Calculated properties

- Bi2NiFeHf2 (I-42d, no. 122): r2SCAN vibrational free energy at 50 K 27 meV/atom, vibrational free energy at 100 K 23 meV/atom, vibrational free energy at 200 K 2 meV/atom, vibrational free energy at 298 K -30 meV/atom, vibrational free energy at 600 K -172 meV/atom, vibrational free energy at 1000 K -420 meV/atom
- Sm2MoO6 (C2/c): r2SCAN vibrational free energy at 50 K 65 meV/atom, vibrational free energy at 100 K 63 meV/atom, vibrational free energy at 200 K 53 meV/atom, vibrational free energy at 298 K 35 meV/atom, vibrational free energy at 600 K -57 meV/atom, vibrational free energy at 1000 K -234 meV/atom
- ScIn2VO6 (R3): r2SCAN+U vibrational free energy at 50 K 63 meV/atom, vibrational free energy at 100 K 62 meV/atom, vibrational free energy at 200 K 54 meV/atom, vibrational free energy at 298 K 38 meV/atom, vibrational free energy at 600 K -47 meV/atom, vibrational free energy at 1000 K -217 meV/atom
- Cu3ScS3 (R-3): r2SCAN vibrational free energy at 50 K 34 meV/atom, vibrational free energy at 100 K 30 meV/atom, vibrational free energy at 200 K 12 meV/atom, vibrational free energy at 298 K -17 meV/atom, vibrational free energy at 600 K -148 meV/atom, vibrational free energy at 1000 K -381 meV/atom